Calculated properties

compound; symmetry; method; volume per atom [A^3/atom]
VB2O4; P2_1/c; r2SCAN+U; 8.4